[r²SCAN] trigonal Ba2SrIn2 [No. 164]: formation energy relative to the convex hull = 54 meV/atom, cohesive energy per atom = 2.57 eV per atom, N(E_F) = 0.27 per eV per atom, bare linear specific-heat coefficient γ_b = 3.15 mJ/(mol K²), mass per unit volume = 4.56 g/cm3
[r2SCAN+rVV10] LaSb2P [Pm]: formation energy relative to the convex hull = 61 meV/atom, cohesive energy per atom = 4.19 eV per atom, N(E_F) = 0.012 per eV per atom, bare linear specific-heat coefficient γ_b = 0.12 mJ/(mol K²), mass per unit volume = 6.24 g/cm3, formation energy E_f calculated with spin–orbit coupling (SOC) = -0.848 eV per atom